DFT results

DFT-r2SCAN gives ZnRh4Ge2 [P4/mmm, tetragonal] a mean imaginary dielectric constant ε₂ due to interband transitions at wavelengths of 800 to 2500 nm of 15.
DFT-r2SCAN gives Ag5AuZn6 [Immm] a mean imaginary dielectric constant ε₂ due to interband transitions at wavelengths of 800 to 2500 nm of 7.9.